First-principles data

Within r2SCAN+rVV10, Ca2AsI (space group R-3m) is found to have a bulk modulus K of 36 GPa.

Within DFT (r2SCAN), TiRh3 (space group Pm-3m, no. 221) is found to have a bulk modulus K of 253 GPa.

C10H18N2O7 (space group Pc, no. 7) was studied in r2SCAN+rVV10, where its bulk modulus K equals 23 GPa.

MgCoFe2B (space group P4/mmm) was studied in PET-OMat-S (machine-learned potential) (remark: doubtful: the cell is unstable against strain in DFT), where its bulk modulus K equals 134 GPa.

CH5FO4PSc (space group P212121, no. 19) was studied in r2SCAN+rVV10, where its bulk modulus K equals 24 GPa.

Within DFT-PBEsol, Li2BaCrO4 (space group I-42m, no. 121) is found to have a bulk modulus K of 83 GPa.

Within DFT (r2SCAN), Sc5SiS4 (space group I4/m, no. 87) is found to have a bulk modulus K of 98 GPa.

Within DFT (r2SCAN), Hf5Si3 (space group P63/mcm, no. 193) is found to have a bulk modulus K of 147 GPa.

K3TlSnS4 (space group P-43n, no. 218) was studied in r2SCAN+rVV10, where its bulk modulus K equals 26 GPa.

Ba2SrIn2 (space group C2/m) was studied in DFT (r2SCAN), where its bulk modulus K equals 21 GPa.

Within DFT (r2SCAN), CdHg4Te5 (space group I-4, no. 82) is found to have a bulk modulus K of 40 GPa.

Within DFT (r2SCAN), pyrite-type iridium dioxide is found to have a bulk modulus K of 322 GPa.

Within r2SCAN+U, Bi2FeGaO6 (space group R3, no. 146) is found to have a bulk modulus K of 113 GPa.

Within r2SCAN+rVV10, AgNb2PS10 (space group C2/c, no. 15) is found to have a bulk modulus K of 26 GPa.

C8H20Cu3N2O14P4 (space group P-1, no. 2) was studied in r2SCAN+rVV10, where its bulk modulus K equals 35 GPa.

calcium thioaluminate (space group Pnma, no. 62) was studied in DFT (r2SCAN), where its bulk modulus K equals 62 GPa.

Cs2Li3I5 (space group C2/m, no. 12) was studied in r2SCAN+rVV10, where its bulk modulus K equals 14 GPa.

Within r2SCAN+rVV10, La5Al4Br4 (space group I4/mcm, no. 140) is found to have a bulk modulus K of 53 GPa.

Nb4SnC2P (space group P-6m2, no. 187) was studied in PET-MAD-S 1.6 (machine-learned potential), where its bulk modulus K equals 159 GPa.

Fe3Co3Cu4 (space group P3m1, no. 156) was studied in EAM (force field), where its bulk modulus K equals 143 GPa.

Cd4In8Sn4AsP15 (space group Cm, no. 8) was studied in r2SCAN+rVV10, where its bulk modulus K equals 68 GPa.

Within DFT (r2SCAN), α-silver orthovanadate is found to have a bulk modulus K of 71 GPa.

Within EAM (force field), Mo2Ag2CuAl3 (space group P4mm, no. 99) is found to have a bulk modulus K of 96 GPa.

Ta6Nb5W (space group Immm, no. 71) was studied in DFT (r2SCAN), where its bulk modulus K equals 198 GPa.